Calculated properties

Crystal & Space group & Theory & Result \\
\hline
NiP$_5$Ti$_2$ & Pnma & r2SCAN & orbital-resolved DOS at E$_F$ for Ti 3d (eV⁻¹ per Ti atom) 0.45; orbital-resolved DOS at E$_F$ for Ni 3d (eV⁻¹ per Ni atom) 0.28; orbital-resolved DOS at E$_F$ for P 3p (eV⁻¹ per P atom) 0.11 \\
Sc2Hf3Al & Cmmm & r2SCAN & orbital-resolved DOS at E$_F$ for Sc 3d (eV⁻¹ per Sc atom) 0.84; orbital-resolved DOS at E$_F$ for Hf 5d (eV⁻¹ per Hf atom) 1.21; orbital-resolved DOS at E$_F$ for Al 3p (eV⁻¹ per Al atom) 0.23 \\
Bi$_2$Ca$_3$Pt & Pnma & r2SCAN+rVV10 & orbital-resolved DOS at E$_F$ for Ca 3d (eV⁻¹ per Ca atom) 0.019; orbital-resolved DOS at E$_F$ for Pt 5d (eV⁻¹ per Pt atom) 0.036; orbital-resolved DOS at E$_F$ for Bi 6s (eV⁻¹ per Bi atom) 0.00; orbital-resolved DOS at E$_F$ for Bi 6p (eV⁻¹ per Bi atom) 0.042 \\
CRu$_2$Y$_2$Zn$_2$ & C2/m & r2SCAN & orbital-resolved DOS at E$_F$ for Y 4d (eV⁻¹ per Y atom) 0.56; orbital-resolved DOS at E$_F$ for Ru 4d (eV⁻¹ per Ru atom) 0.65; orbital-resolved DOS at E$_F$ for Zn 3d (eV⁻¹ per Zn atom) 0.014; orbital-resolved DOS at E$_F$ for C 2p (eV⁻¹ per C atom) 0.18 \\
Fe$_6$GaN$_2$Ni & Fm$\bar{3}$m & r2SCAN & orbital-resolved DOS at E$_F$ for Fe 3d (eV⁻¹ per Fe atom) 1.21; orbital-resolved DOS at E$_F$ for Ni 3d (eV⁻¹ per Ni atom) 0.95; orbital-resolved DOS at E$_F$ for Ga 4s (eV⁻¹ per Ga atom) 0.075; orbital-resolved DOS at E$_F$ for Ga 4p (eV⁻¹ per Ga atom) 0.12; orbital-resolved DOS at E$_F$ for N 2p (eV⁻¹ per N atom) 0.11 \\
Dy$_2$Ni$_2$Sn & P4/mbm & r2SCAN & orbital-resolved DOS at E$_F$ for Dy 5d (eV⁻¹ per Dy atom) 0.57; orbital-resolved DOS at E$_F$ for Ni 3d (eV⁻¹ per Ni atom) 0.37; orbital-resolved DOS at E$_F$ for Sn 5s (eV⁻¹ per Sn atom) 0.027; orbital-resolved DOS at E$_F$ for Sn 5p (eV⁻¹ per Sn atom) 0.38 \\
C$_2$NbZr$_2$ & C2/m & r2SCAN & orbital-resolved DOS at E$_F$ for Zr 4d (eV⁻¹ per Zr atom) 0.53; orbital-resolved DOS at E$_F$ for Nb 4d (eV⁻¹ per Nb atom) 0.97; orbital-resolved DOS at E$_F$ for C 2p (eV⁻¹ per C atom) 0.087 \\
Mn$_3$NiRh$_{12}$ & P4/mmm & r2SCAN & orbital-resolved DOS at E$_F$ for Mn 3d (eV⁻¹ per Mn atom) 0.57; orbital-resolved DOS at E$_F$ for Ni 3d (eV⁻¹ per Ni atom) 0.93; orbital-resolved DOS at E$_F$ for Rh 4d (eV⁻¹ per Rh atom) 1.14 \\
Pd$_{13}$Pt$_2$ & P$\bar{1}$ & r2SCAN & orbital-resolved DOS at E$_F$ for Pd 4d (eV⁻¹ per Pd atom) 1.25; orbital-resolved DOS at E$_F$ for Pt 5d (eV⁻¹ per Pt atom) 1.25 \\
AgHf$_8$Rh$_3$ & P4/mmm & r2SCAN & orbital-resolved DOS at E$_F$ for Hf 5d (eV⁻¹ per Hf atom) 0.52; orbital-resolved DOS at E$_F$ for Rh 4d (eV⁻¹ per Rh atom) 0.62; orbital-resolved DOS at E$_F$ for Ag 4d (eV⁻¹ per Ag atom) 0.048 \\
Al$_7$Pd$_4$Y$_3$ & C2/m & r2SCAN & orbital-resolved DOS at E$_F$ for Y 4d (eV⁻¹ per Y atom) 0.79; orbital-resolved DOS at E$_F$ for Pd 4d (eV⁻¹ per Pd atom) 0.17; orbital-resolved DOS at E$_F$ for Al 3p (eV⁻¹ per Al atom) 0.39 \\
Ge$_2$IrMg$_4$Pt & P$\bar{6}$m2 & r2SCAN & orbital-resolved DOS at E$_F$ for Ir 5d (eV⁻¹ per Ir atom) 0.24; orbital-resolved DOS at E$_F$ for Pt 5d (eV⁻¹ per Pt atom) 0.13; orbital-resolved DOS at E$_F$ for Ge 4s (eV⁻¹ per Ge atom) 0.038; orbital-resolved DOS at E$_F$ for Ge 4p (eV⁻¹ per Ge atom) 0.26 \\